r²SCAN gives monoclinic MoTa₅C₆ in No. 12 a unit cell volume (Z = 2) of 264.2 Å³. r2SCAN+rVV10 predicts that rhombohedral Al₄N₂PSb in No. 160 has a unit cell volume (hexagonal axes) of 391.6 Å³ and a number of formula units Z of 3.